Computed values

DFT (r2SCAN) gives Pd5P2 (C2/c) a shear modulus of 32 GPa and a Young's modulus of 90 GPa.
hybrid DFT (HSE06) gives As2CoMnSr (I-4m2) a calculated least direct gap of 0.49 eV.
r²SCAN+rVV10 predicts that Cl12PaTl6 (R-3) has a site moments (Tl) of 0.04 μB.
r²SCAN+U+rVV10 predicts that Cl6CrGaIn2 (R-3) has a nearest neighbours (Cr–Cl) of 2.36 Å, a nearest neighbours (Ga–Cl) of 2.91 Å and a nearest neighbours (In–Cl) of 3.12 Å.